compound	case	method	remark	largest ratio of power factor to scattering time at room temperature with a thermopower of at least 100 μV/K in magnitude [×10¹⁰ W/(m K² s)]
orthorhombic silver indium selenide	holes	r2SCAN+SOC	The undoped crystal's own electrons and holes change the coefficient by 10 μV/K or more up to 10¹⁸ per cm³ at 600 K and up to 10¹⁹ at 900 K, and the second set's often at heavier doping and lower temperature too. Those values, of which some even have their sign reversed, hang on the gap, and on giving electrons and holes the same relaxation time. r2SCAN usually makes a gap too narrow. HSE06 gives these bands a gap of 0.99 eV	5.0